Simulation summary

Sr₃SiO [Imma, No. 74] | HSE06+SOC | undoped Seebeck coefficient with scattering by density of states (300 K) 183 μV/K | undoped Seebeck coefficient with scattering by density of states (600 K) -16 μV/K | undoped Seebeck coefficient with scattering by density of states (900 K) -52 μV/K
NiMnP₂O₇ [C2, No. 5] | r²SCAN+U shifted to the HSE06 gap | refractive index at long wavelengths 1.71 | electronic permittivity 2.93 | refractive index at 589 nm 1.73 | birefringence at long wavelengths 0.024 | birefringence at 589 nm 0.025 | Abbe number 64
La2Ir4Sn3Sb [P-4m2], neutral Sn vacancy (4-fold site), 30-atom cell | r2SCAN | mean outward shift of the defect site's first shell of neighbours -0.034 Å | largest shift of a host atom 0.118 Å
TiMo₂AlC₂ MAX phase | PET-MAD-S 1.6 (machine-learned potential) | energy of formation -0.5 eV/atom
amorphous Sb47Se29Te24 | r²SCAN with HSE06's shift (remark: a learned potential made the glass; this method failed a lab check: Tauc gap, between like materials) | calculated Tauc gap 0.775 eV
RbKSiOSeS [P-1] | r²SCAN+rVV10 | quadrupole coupling size (S) 17.9 MHz | highest NQR line (S) 9.00 MHz
CsCl-type ZrOs, neutral V_{Os}, under osmium-rich conditions | r2SCAN | defect formation energy 1.6 eV
L10-ordered PdFe | MACE-MPA-0 (machine-learned potential) (remark: not the ground state) | volume 14 Å³/atom
Ti2NbP2 [P4/mbm] | r2SCAN | unscreened plasma energy of free electrons 3.88 eV | least unscreened plasma energy over polarisations 3.22 eV | lowest plasmon 20.28 eV | plasmonic quality −ε1/ε2 at 633 nm 0.07 | sunlight absorbed by an opaque piece 41 % | daylight through a 10 nm film 28 %
TiCoRuAl [F4̄3m, No. 216], negative charge carriers (e⁻) | HSE06+SOC | highest power factor over relaxation time (300 K) 45 ×10¹⁰ W/(m K² s) | highest power factor over relaxation time (600 K) 84 ×10¹⁰ W/(m K² s) | highest power factor over relaxation time (900 K) 120 ×10¹⁰ W/(m K² s)
amorphous Si43C36H21 at 2.448 g/cm³ | r²SCAN+rVV10 (remark: a learned potential made the glass) | Young's modulus 184.625 GPa | mean bond length 1.926 Å | formation energy 0.112 eV/atom | pressure -3.667 GPa
BaTiIrO₆ [P312, No. 149] | r2SCAN | shear modulus 37 GPa | Young's modulus 99 GPa
AgBiSe2 [R-3m] | r²SCAN+rVV10 | field gradient Vzz (Se) 6.54 ×10²¹ V/m² | field gradient's asymmetry (Se) 0.00
Zn2GaAl2 [P-3m1] | LDA | density of states within about 0.2 eV of the Fermi level 0.362 states/eV per atom
3R-NbS2 [R3m], +1% biaxial strain in the (0001) plane, other dimensions held | r²SCAN+D3(BJ) | lowest optical phonon at the zone centre (negative if imaginary) 214.1 cm⁻¹
TaC on CdZnTe2(001) | r²SCAN with HSE06 band edges (remark: this method failed a lab check: a barrier's change between two contacts on one III–V crystal; this method failed a lab check: a barrier's change between two nitrides or other such compounds on Si or Ge) | electron barrier -0.02 eV | hole barrier 1.49 eV
MgAs₂ [I4₁22, No. 98], at 4 gigapascals | HSE06 | calculated smallest direct gap 1.578 eV
Ca2Ga3Al2 [C2/m] | r2SCAN | shear modulus 36.2 GPa | Young's modulus 88.6 GPa | Poisson ratio 0.22 | density 3.88 g/cm³ | hydrostatic bulk modulus 51.8 GPa | universal anisotropy index 0.41
BaSc2Te4 [Cccm] | r2SCAN | energy of formation -1.5 eV/atom
Cs2ScGaS4 [Fddd] | r²SCAN+rVV10 | nearest neighbours (Ga–S) 2.30 Å | nearest neighbours (Sc–S) 2.42 Å | nearest neighbours (Cs–S) 3.62 Å
Cs₂Ni₂RhS₄ [Fmmm, No. 69] | r²SCAN+rVV10 | plasma frequency 0.32 eV | rms Fermi velocity 0.72 ×10⁵ m/s | resistivity times mean free path 375 ×10⁻¹⁶ Ω m² | lowest plasma frequency 0.11 eV | highest plasma frequency 0.48 eV | resistivity times mean free path along best axis 182 ×10⁻¹⁶ Ω m²
TaNbO5 [P21/c], (001) surface, ending in 2 O over Nb, from the bulk band edges | r2SCAN | surface ionization energy 8.8 eV
BaPm2PdO5 [P4/mbm] | HSE06 (remark: 4f levels left out) | calculated band gap 4.1 eV
In₂GeSe₄ [C2/m, No. 12], (110) surface plane, terminated by half a layer of Ge over Se, from the bulk band edges | r²SCAN+rVV10 | surface electron affinity 4.7 eV
Mg₅ZnCl₁₂ [C2/m, No. 12] | r²SCAN+rVV10 | mean electron mass 1.10 m_e
KEuMnH₆ [F4̄3m, No. 216] | r2SCAN | volume 12 Å³/atom
Ir(001) on RuO2(100) (rutile structure) | r²SCAN+rVV10 | work of separation 2.87 J/m² | work of adhesion (at most twice the metal's surface energy) 2.87 J/m² | contact angle 101 degrees | spacing 1.47 Å
Sr₂MnMoO₆ [I4/m, No. 87] | r²SCAN+U | energy above hull 21 meV/atom | density 5.67 g/cm³; vs experimental value: Sr2MnMoO6 ((NH4)3FeF6 type, Fm-3m): density 5.516 g/cm³ (X-ray density)
In₇GeIrO₈ [F4̄3m, No. 216] | r2SCAN | volume 15 Å³/atom
Ba₂PoMnO₆ [Fm3̄m, No. 225], neutral Mn_{Po}, supercell size: 40 atoms, reference: pure elements | TM (remark: not the ground state; doubtful: it includes the strain energy of another functional's geometry) | defect formation energy -0.8 eV
Sc₄SnGeC [Cmcm, No. 63] | r2SCAN | states at the Fermi level per eV per atom of its element (Sc 3d) 0.10 | states at the Fermi level per eV per atom of its element (Sn 5s) 0.002 | states at the Fermi level per eV per atom of its element (Sn 5p) 0.033 | states at the Fermi level per eV per atom of its element (Ge 4s) 0.002 | states at the Fermi level per eV per atom of its element (Ge 4p) 0.035 | states at the Fermi level per eV per atom of its element (C 2p) 0.009
YO(NO₃) [Pcca, No. 54] | r²SCAN+rVV10 | percent change of axes for 1 percent of volume (a) 0.14 | percent change of axes for 1 percent of volume (b) 0.71 | percent change of axes for 1 percent of volume (c) 0.15